Computed values

| Compound | Space group | Method | Remark | Result |
|---|---|---|---|---|
| ScZr11N16 | Pm | r²SCAN | - | volume of the unit cell 328.4 Å³; number of atoms in the cell 28 |
| rhombohedral BaTiO3 | R3m | PBEsol | - | unit cell volume (hexagonal axes) 190.4 Å³; number of atoms in the cell 15; volume per atom 12.69 Å³ |
| hexagonal close-packed elemental ruthenium | - | PET-OMAD-S (machine-learned potential) | - | volume of the unit cell 26.62 Å³; number of atoms in the cell 2 |
| AlB2-type lutetium diboride | - | SevenNet-0 (machine-learned potential) | - | cell volume V (Z = 1) 33.88 Å³ |
| CaBe2Ge2-type SrPt₂As₂ | - | MACE-MPA-0 (machine-learned potential) | - | unit cell volume (Z = 2) 204.8 Å³ |
| Li₂BiNbO₆ | R-3 | PBE+U | - | unit-cell volume (hexagonal axes, 30 atoms) 357.8 Å³ |
| Ta2WPtSi4 | Pm | PBE | - | cell volume (Z = 1) 121.4 Å³ |
| BaCuBi | P-6m2 | PBEsol | - | unit cell volume (Z = 1) 89.09 Å³ |
| LiCo₂S₄ | Fd-3m | PBE | - | volume of the conventional unit cell (56 atoms) 896.4 Å³ |
| TaCrFe₂Ir₁₂ | Pmm2 | PET-OMat-S (machine-learned potential) | not the ground state | unit cell volume (16 atoms) 228.6 Å³ |
| Nb2CrFe3 | P63/mmc | PBEsol | - | unit-cell volume (12 atoms) 151.7 Å³ |
| Cu₂CdGeSe₂Te₂ | C2 | HSE06 | - | conventional cell volume (16 atoms) 415.8 Å³ |
| WRh₃ | P6₃/mmc | PBE | - | unit cell volume (Z = 2) 114.8 Å³ |
| elpasolite Rb₂NaScF₆ | - | r²SCAN | - | conventional cell volume 629.6 Å³; number of formula units Z 4 |
| PuNTe | P4/nmm | LDA | - | cell volume 107.6 Å³; number of atoms in the cell 6 |
| UIrPb₂ | Immm | PET-OMat-S (machine-learned potential) | - | volume of the unit cell 822.4 Å³; number of atoms in the cell 32; volume per atom 25.70 Å³ |
| Hg6S3Se2Te | P3m1 | Stillinger-Weber (force field) | - | unit cell volume 328.0 Å³; number of atoms in the cell 12; volume per atom 27.33 Å³ |
| Mg6Ge2Si | Immm | r²SCAN | - | unit-cell volume 383.4 Å³; number of formula units Z 2 |
| C3H8ClNO2 | P212121 | r2SCAN+rVV10 | - | conventional cell volume (60 atoms) 615.6 Å³ |
| CdZn₂PAs | P4mm | PET-OMat-S (machine-learned potential) | - | volume of the unit cell 108.6 Å³; number of formula units Z 1 |
| PtPd₂ | P-3m1 | EAM (force field) | - | cell volume 44.03 Å³; number of atoms in the cell 3; volume per atom 14.68 Å³ |
| ScBi₃Se₄Te₂ | Cm | rVV10 | - | volume of the unit cell (Z = 2) 617.4 Å³ |
| MnSnGeCl6 | P-31c | r2SCAN+U+rVV10 | - | unit cell volume (Z = 2) 464.9 Å³ |
| SnGeS₃ | P2₁/c | revPBE | it relaxed far from the starting structure | unit cell volume (20 atoms) 747.0 Å³ |